DFT results

When YMgSi (P6̄2m) is calculated with r2SCAN, the density of states at the Fermi level is 0.39 per eV per atom. We ran r2SCAN on Ta₄CoSi (P4/mcc) and found that its density of states at the Fermi level is 0.71 per eV per atom. When Am₅CmN₆ (C2/m) is calculated with r2SCAN, the density of states at the Fermi level is 0.83 per eV per atom. We ran r2SCAN on Co₂NiIrAl₄ (R3̄m) and found that its density of states at the Fermi level is 0.20 per eV per atom. When NbCo₂Pd (P4/mmm) is calculated with r2SCAN, the density of states at the Fermi level is 0.30 per eV per atom. We ran r2SCAN on Pd₆Ag₃Sb (P2₁/m) and found that its density of states at the Fermi level is 0.32 per eV per atom. When MnPd₆Zn₃ (P2₁/m) is calculated with r2SCAN, the density of states at the Fermi level is 0.26 per eV per atom. We ran r2SCAN on Sr₂PtAl₇ (P4̄m2) and found that its density of states at the Fermi level is 0.34 per eV per atom. We ran r²SCAN+U on FeAlO₄ (I4₁md) and found that its density of states at the Fermi level is 0.15 per eV per atom. When LaAu2Al4 (Pnma) is calculated with r2SCAN, the density of states at the Fermi level is 0.24 per eV per atom. When Ba₄PdP (C2/m) is calculated with r²SCAN+rVV10, the density of states at the Fermi level is 0.55 per eV per atom. We ran r²SCAN+U on YCdCr₂O₈ (I4̄m2) and found that its density of states at the Fermi level is 0.066 per eV per atom.